First-principles data

According to DFT-LDA, trigonal Ge2Sc2Te5 (P-3m1) has a cell volume of 244.1 Å³, a number of formula units Z of 1 and a volume per atom of 27.12 Å³. At the MEAM (force field) level, η-TiNi3 (P63/mmc) shows a cell volume (Z = 4) of 192.3 Å³ and a volume per atom of 12.02 Å³. According to GGA-PBEsol, monoclinic Si4Ge3Sn (Pm) has a cell volume of 181.3 Å³ and a number of atoms in the cell of 8. According to Hartree-Fock, monoclinic K2CaZrS4 (P2/m) has a cell volume (8 atoms) of 216.5 Å³. According to HSE, NbP (R3m) has a cell volume (hexagonal axes, Z = 6) of 189.7 Å³. According to PET-OMat-S (machine-learned potential), cubic MoAl2 (Fm-3m) has a cell volume of 224.3 Å³ and a number of atoms in the cell of 12. According to r²SCAN, beta-moly disilicide has a cell volume (Z = 3) of 119.7 Å³. According to GGA-PBE, cubic In4SbAs3 (P-43m) has a cell volume (8 atoms) of 248.3 Å³. At the PET-OMat-S (machine-learned potential) level, tetragonal Fe2NiGaN (P4/mmm) shows a cell volume of 54.31 Å³, a number of formula units Z of 1 and a volume per atom of 10.86 Å³. According to r²SCAN+D3(BJ), monoclinic C6H7N3O3 (P21/c) has a cell volume (76 atoms) of 671.2 Å³. At the PET-MAD-S 1.6 (machine-learned potential) level, hexagonal Hf3Cu4Si2 (P-62m) shows a cell volume of 134.1 Å³, a number of atoms in the cell of 9 and a volume per atom of 14.90 Å³. According to r²SCAN, hexagonal Cu2ScAlO4 (P63/mmc) has a cell volume of 167.4 Å³ and a number of atoms in the cell of 16. According to r²SCAN, trigonal NaEuYF6 (P3) has a cell volume of 117.4 Å³ and a number of atoms in the cell of 9. According to r²SCAN+rVV10, tetragonal NaInSnSe4 (I-4) has a cell volume of 431.2 Å³ and a number of atoms in the cell of 14. At the BLYP level, Au (Im-3m) shows a cell volume of 38.00 Å³ and a number of atoms in the cell of 2. At the r²SCAN level, VWN2 (P63/mmc) shows a cell volume (Z = 2) of 77.60 Å³ and a volume per atom of 9.700 Å³.